First-principles data

[DFT (PBE)] PaB12 in Fm-3m: total spin moment = 0.00 μB per formula unit
[DFT (r2SCAN)] LaUO4 in I41/amd: total spin moment per formula unit = 1.00 μB
[DFT (r2SCAN)] ScBi (scandium bismuthide) in P63/mmc: magnetic moment per formula unit = 0.00 μB
[DFT (PBEsol)] CsSc16Te20 in P-6m2: net magnetisation = 0.00 μB per formula unit